formula & symmetry & functional & result \\
\hline
tetragonal Li$_{4}$SiO$_{4}$ & P-42$_{1}$c, no. 114 & DFT (r2SCAN) & unit-cell volume (18 atoms) 164.9 Å³ \\
tetragonal ZnCa$_{2}$Si$_{2}$O$_{7}$ & P-42$_{1}$m, no. 113 & revPBE+D3 & unit-cell volume 307.4 Å³; number of formula units Z 2 \\